Simulation summary

a learned potential, which relaxed it where DFT didn't predicts that Na2BiO2I (C2/c) has a MLIP-optimized volume of 23.82 Å^3/atom, an E_form (relaxed and evaluated with an ML potential) of -1.400 eV per atom and an energy above the hull after geometry optimization with a machine-learning force field alone of 67 meV atom⁻¹. a learned potential, which relaxed it where DFT didn't predicts that NiBe2B (Fm-3m) has a MLIP-optimized volume of 7.64 Å^3/atom, an E_form (relaxed and evaluated with an ML potential) of 0.054 eV per atom and an energy above the hull after geometry optimization with a machine-learning force field alone of 337 meV atom⁻¹. a learned potential, which relaxed it where DFT didn't gives Hf3Si2N6 (R3m) a MLIP-optimized volume of 11.31 Å^3/atom, an E_form (relaxed and evaluated with an ML potential) of -1.448 eV per atom and an energy above the hull after geometry optimization with a machine-learning force field alone of 161 meV atom⁻¹. a learned potential, which relaxed it where DFT didn't gives LuRhGe3 (I4mm) a MLIP-optimized volume of 18.26 Å^3/atom, an E_form (relaxed and evaluated with an ML potential) of -0.546 eV per atom and an energy above the hull after geometry optimization with a machine-learning force field alone of 120 meV atom⁻¹. the learned potential PET-MAD, at its own relaxed structure and not DFT's predicts that HfTi2Nb6P (Cmcm) has a MLIP-optimized volume of 17.55 Å^3/atom, an E_form (relaxed and evaluated with an ML potential) of -0.366 eV per atom and an energy above the hull after geometry optimization with a machine-learning force field alone of 1 meV atom⁻¹. a learned potential, which relaxed it where DFT didn't predicts that NaTi2BS2 (P-3m1) has a MLIP-optimized volume of 15.18 Å^3/atom, an E_form (relaxed and evaluated with an ML potential) of -1.174 eV per atom and an energy above the hull after geometry optimization with a machine-learning force field alone of 216 meV atom⁻¹. a learned potential, which relaxed it where DFT didn't gives Na2AuIn (F-43m) a MLIP-optimized volume of 20.96 Å^3/atom, an E_form (relaxed and evaluated with an ML potential) of -0.189 eV per atom and an energy above the hull after geometry optimization with a machine-learning force field alone of 47 meV atom⁻¹.